With DFT (r2SCAN), we obtain for Al2As5B4N (Cm) an E_f of -0.11 eV atom⁻¹.

With PET-OMat-S (machine-learned potential), we obtain for In2BiTe (P4/mmm) (remark: without LO-TO splitting) a highest-frequency Γ mode without LO–TO splitting of 98 1/cm.

With DFT (r2SCAN), we obtain for BiFO3Ru (Cc) a max. atomic moment of 1.04 μB, a net magnetization of 0.00 T and a lowest energy among non-FM spin configurations, referenced to FM of -7 meV per magnetic atom.

Calculations on Cs2MoO2S2 (C2/c) with r²SCAN+rVV10 yield an effective electron mass in the c direction of 0.98 m_0 and an effective electron mass in the b direction of 1.4 m_0.

Calculations on Ag2HgSiTeSe3 (Cm) with r²SCAN+rVV10 yield an E_f of -0.24 eV atom⁻¹.

Calculations on Bi2Ca3 (R-3c) with r²SCAN+rVV10 yield a density of states effective mass for electrons of 0.17 m_0, a 300 K effective density of conduction-band states N_C of 1.8e+18 cm⁻³, an energy distance from the lowest conduction band to the next of 0.63 eV, an effective mass of holes of 0.71 m_0, a hole density-of-states effective mass of 2.0 m_0 and an effective valence band density of states (300 K) of 7.4e+19 cm⁻³.

With DD-RSH-CAM, we obtain for a hydrogen interstitial defect in BaO3Ti (C2221) (remark: further charges may be stable) a (0/1+) charge transition level above the VBM of 4.19 eV.

Calculations on a-Ge49Te32Se19 with r²SCAN with HSE06's shift (remark: a learned potential made the glass) yield a RI at 1550 nm of 4.211.

Calculations on BiLuO6Sr2 (C2/m) ((010) in-plane biaxial strain of +1.6%) with DFT (PBEsol) yield an energy relative to the unstrained structure of 5.667 meV/atom and a mean in-plane normal stress in the tension-positive convention of 4.050 GPa.

With r²SCAN+SOC, we obtain for Ni3Pd5 (P4/mmm) a magnetization due to electron spin of 0.49 T.

With DFT (r2SCAN), we obtain for CuLi2Sn (F-43m) a calculated electronic band gap E_g with SOC included of 0.00 eV.

Calculations on Rb2Ba2BiSb (P-4m2) (on the lattice of K2Ba2BiSb) with PBE0 yield a lowest optical phonon frequency at Γ (imaginary shown as negative) of 26.26 1/cm.

With r²SCAN+rVV10, we obtain for P42/mcm AgTaF6(110) on P212121 Ag2SiO3(001) a work of separation W_sep of 0.77 J m-2, a shortest nearest-neighbour distance across the interface of 2.15 Å and an interface dipole Δ of 0.23 eV.

Calculations on LaMnAsO6 (P312) with DFT (PBEsol) yield an elastic Debye temperature θ_D of 489.7 K.

With DFT (r2SCAN), we obtain for AgAlLi2 (F-43m) a Re ε_r at 633 nm wavelength of -14 and an imaginary part of the dielectric function at 633 nm of 2.2.

With DFT (LDA), we obtain for Al6Sn5 (R-3c) a calculated electronic band gap of 0.24 eV.